First-principles data

DD-r²SCANH run on ordered Cd0.25Hg0.25Zn0.5Te (P-4m2, no. 115) finished: calculated E_g = 1.45 eV
HSE06 run on Tl2Fe(CO3)2 (C2/m) finished: largest sphere-integrated Fe moment magnitude = 3.49 μB